BrCe2O in No. 119 by r²SCAN+rVV10 → net moment per formula unit 0.00 μB
NaFeO2 in P63/mmc by r²SCAN+U → net magnetic moment 0.00 μB per formula unit